Compound; Space group; Theory; Result
MnYbGe; Pnma, #62; r2SCAN meta-GGA; Mn spin moment magnitude (with SOC) 3.88 μB
Li3Ni2PtO6; C2/m; r²SCAN+U; "Ni spin moment magnitude (with SOC) 1.58 μB; Pt spin moment magnitude (with SOC) 0.17 μB; spin contribution to the total magnetic moment with SOC 3.07 μB per formula unit"
K2AmP4O12; I-4; r2SCAN meta-GGA; "Am spin moment magnitude (with SOC) 6.14 μB; spin contribution to the total magnetic moment with SOC 6.87 μB per formula unit"
GdKFr2I6; Fm-3m, #225; r²SCAN+rVV10; "Gd spin moment magnitude (with SOC) 6.97 μB; spin contribution to the total magnetic moment with SOC 6.97 μB per formula unit"
UCa4N4; C2/m, #12; r2SCAN meta-GGA; U spin moment magnitude (with SOC) 0.83 μB
GdAuS2; R-3m; r²SCAN+rVV10; Gd spin moment magnitude (with SOC) 6.93 μB
Yb2EuSbBr3; P4/mmm, #123; r²SCAN+rVV10; "Eu spin moment magnitude (with SOC) 6.84 μB; spin contribution to the total magnetic moment with SOC 7.04 μB per formula unit"
MgHgUI6; P312; r²SCAN+rVV10; "U spin moment magnitude (with SOC) 1.94 μB; spin contribution to the total magnetic moment with SOC 1.91 μB per formula unit"
Bi2NiFeTi2; I-42d, #122; r2SCAN meta-GGA; "Ti spin moment magnitude (with SOC) 0.64 μB; Fe spin moment magnitude (with SOC) 1.57 μB"
Mn2SnS6; C2/m; r²SCAN+rVV10; Mn spin moment magnitude (with SOC) 3.04 μB
Li4CuOsO6; C2; r²SCAN+U; "Cu spin moment magnitude (with SOC) 0.64 μB; Os spin moment magnitude (with SOC) 0.79 μB"
PuCs2Br6; Fm-3m, #225; r²SCAN+rVV10; Pu spin moment magnitude (with SOC) 3.81 μB